When GeSi₂Se₆ (space group C2/c, No. 15) is calculated with r2SCAN+rVV10, the volume of the unit cell is 935.3 Å³, the number of formula units Z is 4 and the volume per atom is 25.98 Å³.

We ran DFT-PBE on Tb₁₀Mn₆In₃Al (space group R3, No. 146) and found that its unit cell volume (hexagonal axes) is 1454 Å³, its number of formula units Z is 3 and its volume per atom is 24.23 Å³.

We ran PET-OMat-S (machine-learned potential) on GeSb₂Se₂Te₂ (space group Imm2, No. 44) and found that its cell volume (Z = 2) is 427.7 Å³.

We ran DFT (r2SCAN) on D022 TaAl₃ and found that its volume of the conventional unit cell (8 atoms) is 125.0 Å³.

We ran PET-MAD (a learned potential that was trained on r2SCAN), at its own relaxed structure and not DFT's on MnP-type IrSi (space group Pnma, No. 62) and found that its unit cell volume is 115.2 Å³, its number of atoms in the cell is 8 and its volume per atom is 14.40 Å³.

When IrAsS (space group Pca2₁, No. 29) is calculated with r2SCAN+rVV10, the cell volume V (12 atoms) is 194.5 Å³.

When Zn₃Mo₂N₄ (space group R3m, No. 160) is calculated with DFT (r2SCAN), the cell volume V (hexagonal axes, Z = 3) is 296.2 Å³.

We ran DFT (r2SCAN) on SrAg₃Sb₂ (space group C2/m, No. 12) and found that its cell volume V is 596.9 Å³ and its number of atoms in the cell is 24.

When Tl₄Au₆Se₅ (space group P-62c, No. 190) is calculated with DFT (r2SCAN), the unit cell volume is 839.1 Å³, the number of formula units Z is 2 and the volume per atom is 27.97 Å³.

We ran DFT (r2SCAN) on Y₂CuHfO₆ (space group C2/c, No. 15) and found that its volume of the unit cell is 494.4 Å³, its number of formula units Z is 4 and its volume per atom is 12.36 Å³.

When YBe₂F₇ (space group Cmmm, No. 65) is calculated with DFT-PBE, the volume of the unit cell (Z = 4) is 858.4 Å³.

We ran DFT-PBEsol on SrPtAl₂ (space group Cmcm, No. 63) and found that its cell volume V is 347.4 Å³ and its number of atoms in the cell is 16.

We ran DFT (r2SCAN) on ordered CoGa₀.₇₅Al₀.₂₅ (space group P4/mmm, No. 123) and found that its cell volume V is 91.51 Å³, its number of atoms in the cell is 8 and its volume per atom is 11.44 Å³.

We ran MACE-MPA-0 (machine-learned potential) on Sn₂ZrTiO₆ (space group Pmm2, No. 25) (remark: doubtful: it relaxed to a cell whose proportions differ from the given one's by over 8%) and found that its unit cell volume is 150.2 Å³, its number of formula units Z is 1 and its volume per atom is 15.02 Å³.

When Ca₃ZnO₄ (space group P-6m2, No. 187) is calculated with rigid-ion Morse (force field), the cell volume is 124.6 Å³ and the number of formula units Z is 1.

We ran PET-OMat-S (machine-learned potential) on ordered Ga₀.₅Al₀.₅Sb (space group P3m1, No. 156) and found that its unit cell volume is 120.6 Å³ and its number of atoms in the cell is 4.